Computed values

Formula, Space group, Functional, Remark, Result
HfSn2, P6222, r²SCAN, -, magnetic moment 0.00 μB/formula unit
Co3Mn2Al2Ni, P-4m2, r²SCAN, another spin order may be lower, total magnetization per formula unit 9.03 Bohr magnetons
SrCeAlS4, P21/m, r²SCAN, -, net magnetic moment 0.00 μB per formula unit
Ni5Ga2Sb, I4/mmm, r²SCAN, the magnetic order is undecided, net magnetisation 0.43 μB per formula unit
CuGaGe2P4, P-42m, r2SCAN+rVV10, -, total spin moment 0.00 μB/formula unit
NbCd8Zn7Si16P32, C2, r²SCAN, -, magnetic moment per formula unit 3.00 μB
LaTe2O5Cl, Amm2, r2SCAN+rVV10, -, net moment 0.00 μB/formula unit
BaMg(CO3)2, R-3, r²SCAN, -, net magnetic moment 0.00 μB/formula unit
CuNiRhO4, Imma, r2SCAN+U, -, total spin moment 0.00 μB per formula unit
ScZr2Co3, P-3m1, r²SCAN, -, total spin moment per formula unit 2.19 μB
AgMnBr3, C2/m, r2SCAN+U+rVV10, -, total spin moment 0.00 μB/formula unit
Mn2Co5, R-3m, r²SCAN, another spin order may be lower, magnetic moment 15.81 μB/formula unit